When Mg2HfGeSe6 (R3) is calculated with GGA-PBEsol, the cell volume (hexagonal axes, Z = 3) is 692.9 Å³ and the volume per atom is 23.10 Å³.